First-principles data

HSE06 gives CsHHfF6 [P1] a ΔEf of -3.23 eV atom⁻¹.
r2SCAN gives Pd7SnBi2P2 [I4/mmm] an absorption cross section per unit volume of a small sphere in water from 400 to 700 nm of 16 μm²/μm³ and an absorption cross section per unit volume of a small sphere in water from 700 to 1350 nm of 3.3 μm²/μm³.
r2SCAN gives SrLa2TiO6 [C2/m] a me* of 1.53 m_e.
r2SCAN gives P at infinite dilution in tetragonal Cr5Si3 (remark: it replaces Si; with a chemical potential of -0.35 eV for the replaced atom) a solution energy E_sol (elemental solute reference) of -0.80 eV.
r²SCAN+rVV10 predicts that the TiN(001)/RuSi(110) interface has a W_sep of 1.71 J/m2, a work of adhesion (capped at twice the metal surface energy) of 1.71 J/m2, an equilibrium contact angle of 92 deg and an interfacial distance of 2.34 Å.
r²SCAN+rVV10 predicts that TiTaBi [P4/nmm] has an average Bader charge of Ti of 0.96 e, an average Bader charge of Ta of -0.37 e and an average Bader charge of Bi of -0.59 e.
r²SCAN+U+rVV10 shifted to the HSE06 gap predicts that Rb2WBr4F2 [C2/m] has a static refractive index n(0) of 1.88, an electronic part of the relative permittivity (εel) of 3.54, a RI at 589 nm of 1.95, a static electronic birefringence of 0.213, a 589 nm birefringence of 0.274 and an E_onset (direct absorption, α = 1/μm) of 2.68 eV.
HSE06 gives Mo substituting for vanadium (Mo_V) in scheelite-type yttrium vanadate a transition level ε(0/1+) measured from the VBM of 3.42 eV and a transition level ε(0/1+) measured down from the CBM of 0.98 eV.
r2SCAN gives BaCoIrGe2 [I-4m2] a mean atoms-in-molecules (AIM) basin volume for Ba of 25.9 Å^3, a mean atoms-in-molecules (AIM) basin volume for Co of 14.1 Å^3, a mean atoms-in-molecules (AIM) basin volume for Ir of 22.6 Å^3 and a mean atoms-in-molecules (AIM) basin volume for Ge of 20.3 Å^3.
PBEsol predicts that InAlN2 [P3m1] (at 2 GPa) has a volume of 12.7 Å3/atom.
r2SCAN predicts that copper sulphate [C2/c] has a mean on-site force constant Φii of Cu of 221 N/m, a mean on-site force constant Φii of S of 1171 N/m and a mean on-site force constant Φii of O of 368 N/m.
LDA predicts that C24H12F6 [P-1] (remark: doubtful: it includes the strain energy of another functional's geometry) has a ΔEf of -0.26 eV atom⁻¹.
HSE06 + SOC gives InP/AlAs0.3125P0.375Sb0.3125 on InP(001) a conduction band offset ΔEc (positive if lower in InP) of 0.311 eV, a valence band offset ΔEv (positive if lower in AlAs0.3125P0.375Sb0.3125) of -0.302 eV, a calculated energy gap of InP of 1.38 eV and a calculated energy gap of AlAs0.3125P0.375Sb0.3125 of 1.39 eV.
r²SCAN+U, scaled to measurement predicts that SrCaMgSi2O7 [Cmm2] has a Mn²⁺ emission energy (r2SCAN+U) of 2.34 eV.
HSE06 predicts that a neutral Rb monovacancy (VRb) in Rb2PdSe2 [Immm] (35-atom host supercell) has a calculated largest gap near EF of 1.782 eV and a calculated E_LUMO − E_HOMO of 0.000 eV.
r2SCAN gives Ca5PuN4 [C2/m] a hole effective mass along the b axis of 0.80 m_e, a hole effective mass at 15° from the c* axis of 2.5 m_e and an effective mass of holes at 15° to the a-axis of 3.8 m_e.